Computed values

Compound & Space group & Functional & Result \\
\hline
trigonal platinum ditelluride & P-3m1 & DFT (LDA) & unit-cell volume (3 atoms) 71.35 Å³ \\
CuTlTe2 & P-4m2 & DFT-PBEsol & cell volume V (Z = 1) 122.9 Å³; volume per atom 30.72 Å³ \\
LuAg2GaO4 & P1 & DFT-PBE & cell volume V 339.3 Å³; number of atoms in the cell 24; volume per atom 14.14 Å³ \\
tetragonal Pb$_{3}$ZrTi$_{2}$O$_{9}$ (lead zirconium titanium oxide) & P4mm & DFT-PBE & cell volume V (Z = 1) 215.5 Å³ \\